Simulation summary

We ran r²SCAN+rVV10 on RbLuMnS3 in No. 63 and found that its shortest Mn–S bond length is 2.34 angstrom, its shortest Lu–S bond length is 2.69 angstrom and its shortest Rb–S bond length is 3.33 angstrom.
We ran r²SCAN on zinc blende AlP and found that its theoretical density is 2.341 g/cc, its ⟨dNN⟩ is 2.372 angstrom, its cell length a is 5.479 angstrom and its mean bond length at the Al site for 4-fold coordination is 2.372 angstrom. In experiments on it, the density is 2.4 g/cm³ (cubic, 300 K) and a = 5.451 Å (sphalerite, 298 K).
We ran r²SCAN on Ba2GaGe in Amm2 and found that its Ge quadrupolar coupling magnitude is 27.4 MHz and its max. NQR freq. (Ge) is 4.30 MHz.
We ran PET-OMat-S (machine-learned potential) on antimony substituting for tin in Ag3In4Sn in No. 156 (1 out of 4) (remark: doubtful: it relaxed to a cell whose proportions differ from the given one's by over 8%) and found that its energy of substitution is 0.1 eV.
When Sc5Te8 in No. 12 is calculated with r²SCAN+rVV10 (remark: metallic, and in good metals electrons carry most of the heat), the B/G ratio is 2.00, the longitudinal speed of sound is 3.51 km/s, the shear wave velocity is 1.92 km/s, the average sound velocity is 2.14 km/s, the Debye temperature (ΘD) is 205 K and the κ_min is 0.42 W/(m·K).
When LaPdAgAl2 in No. 129 is calculated with r²SCAN, the shortest Pd–Al bond length is 2.51 angstrom, the shortest Ag–Al bond length is 2.63 angstrom and the shortest La–Ag bond length is 3.37 angstrom.
We ran PBEsol on GaAl4SbAs4 in No. 44 (at 6 gigapascals) and found that its lowest Γ-point phonon frequency excluding acoustic modes (imaginary reported as negative) is 46.72 1/cm.
We ran r²SCAN on Ra2Y(BO3)2Cl in P21/m and found that its energy above the convex hull is 0.0 meV/atom, its E_coh is 6.30 eV per atom, its theoretical density is 5.73 g/cc and its ΔEf with SOC is -3.146 eV per atom.